Task: estimate the HSE06 hybrid DFT result for MgAl<sub>2</sub>Se<sub>2</sub>S<sub>2</sub> [C2, no. 5] (1/1 SL).
Answer: mean distance from Se to its 3 nearest neighbours 2.452 Å and mean distance from S to its 3 nearest neighbours 2.333 Å